Calculations on SrPt in P6<sub>3</sub>/mmc with r2SCAN meta-GGA yield a conventional cell volume (4 atoms) of 110.0 Å³ and a volume per atom of 27.51 Å³.

With MS0, we obtain for Fr<sub>2</sub>BaCl<sub>4</sub> in I4/mmm a conventional cell volume (14 atoms) of 634.8 Å³.

Calculations on Ni<sub>3</sub>Sb in Pmmn with MACE-MPA-0 (machine-learned potential) yield a conventional cell volume of 102.9 Å³ and a number of atoms in the cell of 8.

With r2SCAN meta-GGA, we obtain for Cu<sub>8</sub>Zn<sub>2</sub>Ge in C2/m a conventional cell volume of 266.6 Å³ and a number of atoms in the cell of 22.

With r2SCAN+rVV10, we obtain for CoTiO<sub>2</sub>(OH)<sub>3</sub> in P1 a conventional cell volume of 167.8 Å³, a number of atoms in the cell of 20 and a volume per atom of 8.390 Å³.

Calculations on YPaN2Se in I4mm with r2SCAN meta-GGA yield a conventional cell volume (10 atoms) of 183.8 Å³.

Calculations on W<sub>2</sub>SeTe<sub>3</sub> in P2<sub>1</sub>/m with r2SCAN+rVV10 yield a conventional cell volume of 296.2 Å³ and a number of atoms in the cell of 12.

Calculations on GdPt<sub>2</sub>Si<sub>2</sub> in P4/nmm with r2SCAN meta-GGA yield a conventional cell volume of 173.3 Å³ and a number of formula units Z of 2.

With Stillinger-Weber (force field), we obtain for Cd2Zn3Te5 in I-4m2 a conventional cell volume (20 atoms) of 610.2 Å³ and a volume per atom of 30.51 Å³.

Calculations on face-centered cubic elemental lithium with DFT (PBE) (remark: doubtful: the k-mesh, or the interpolation on it, may be too coarse) yield a conventional cell volume (4 atoms) of 80.94 Å³.

Calculations on Sn<sub>3</sub>GeTe<sub>4</sub> in R3m with r2SCAN+rVV10 yield a conventional cell volume (hexagonal axes) of 748.3 Å³, a number of formula units Z of 3 and a volume per atom of 31.18 Å³.

With DFT (PBEsol), we obtain for YBO<sub>2</sub>Se in Cmc2<sub>1</sub> a conventional cell volume of 382.0 Å³ and a number of atoms in the cell of 20.